First-principles data

SrCd4O5 (space group I4/m, #87) was studied in hybrid DFT (HSE06), where its unit-cell volume (Z = 2) equals 275.0 Å³.

Pb2BiTaO6 (space group P4/mmm, #123) was studied in SevenNet-0 (machine-learned potential), where its volume of the conventional unit cell equals 156.9 Å³ and its number of formula units Z equals 1.

NiS (space group Fm-3m, #225) was studied in DFT (PBE), where its unit cell volume (Z = 4) equals 105.8 Å³ and its volume per atom equals 13.23 Å³.

Within DFT (PBEsol), MoPd15Be16 (space group Fm-3m, #225) is found to have a unit cell volume (Z = 4) of 1407 Å³.

Within r2SCAN+rVV10, Ga4SnSb2Te (space group I-42m, #121) is found to have a cell volume V of 463.0 Å³ and a number of formula units Z of 2.

YbZnSn (space group P6_3mc, #186) was studied in PET-OMat-S (machine-learned potential) (remark: doubtful: it relaxed to a cell whose proportions differ from the given one's by over 8%), where its unit cell volume equals 132.5 Å³ and its number of formula units Z equals 2.

ScInTe3 (space group Cmc2_1, #36) was studied in DFT (r2SCAN), where its volume of the conventional unit cell (Z = 4) equals 688.2 Å³.

Within DFT (r2SCAN), SrPdAl3 (space group I4mm, #107) is found to have a volume of the conventional unit cell of 208.9 Å³, a number of atoms in the cell of 10 and a volume per atom of 20.89 Å³.

Within r2SCAN+rVV10, Li7Ba2Au (space group R3m, #160) is found to have a cell volume (hexagonal axes, Z = 3) of 855.0 Å³ and a volume per atom of 28.50 Å³.

CoSi(BO3)2 (space group R-3, #148) was studied in r2SCAN+U, where its cell volume (hexagonal axes) equals 247.2 Å³ and its number of formula units Z equals 3.

Li2Cu (space group P4/mmm, #123) was studied in MACE-MPA-0 (machine-learned potential), where its volume of the unit cell (Z = 2) equals 89.71 Å³ and its volume per atom equals 14.95 Å³.

Within r2SCAN+rVV10, CsRbCdSnTe4 (space group Fdd2, #43) is found to have a unit-cell volume (Z = 8) of 2629 Å³ and a volume per atom of 41.08 Å³.

Within HSEsol, Mg4Bi2O (space group I4/mmm, #139) is found to have a unit cell volume of 277.5 Å³ and a number of formula units Z of 2.

Y2Co2Zn (space group Immm, #71) was studied in DFT (r2SCAN), where its volume of the conventional unit cell equals 186.2 Å³, its number of atoms in the cell equals 10 and its volume per atom equals 18.62 Å³.

Within HSEsol, Cd2Zn2Te3Se (space group C2) is found to have a unit cell volume of 467.5 Å³ and a number of formula units Z of 2.

Within DFT (PBEsol), Be2HgZnS4 (space group Cm, #8) is found to have a cell volume of 286.8 Å³ and a number of formula units Z of 2.

Sn2SSe3 (space group P-3m1) was studied in r2SCAN+rVV10, where its unit cell volume equals 306.9 Å³ and its number of formula units Z equals 2.

ordered W0.75Mo0.25S2 (space group P-6m2, #187) was studied in PBE+D3(BJ), where its conventional cell volume (12 atoms) equals 208.5 Å³.

Within MACE-MPA-0 (machine-learned potential), TaVP2 (space group Imm2) is found to have a cell volume (Z = 2) of 115.1 Å³.

Sc5HfN5 (space group C2/m, #12) was studied in DFT (r2SCAN), where its cell volume (Z = 2) equals 275.4 Å³.

Within DFT (r2SCAN), rock salt MgSe (space group Fm-3m, #225) is found to have a unit cell volume (Z = 4) of 163.2 Å³.

La2Rh3Al (space group R-3m, #166) was studied in DFT (PBEsol), where its unit cell volume (hexagonal axes) equals 334.0 Å³, its number of formula units Z equals 3 and its volume per atom equals 18.56 Å³.

Within DFT (r2SCAN), YB4 (space group P4/mbm, #127) is found to have a conventional cell volume of 202.6 Å³ and a number of atoms in the cell of 20.

Within PET-OMAD-S (machine-learned potential), BaCaAuAg (space group Amm2) is found to have a unit cell volume of 232.1 Å³, a number of atoms in the cell of 8 and a volume per atom of 29.01 Å³.